First-principles data

Q: What does r²SCAN give for orthorhombic PtCu₅Al₆ (Immm)?
A: The electronic DOS at the Fermi energy is 0.21 per eV per atom.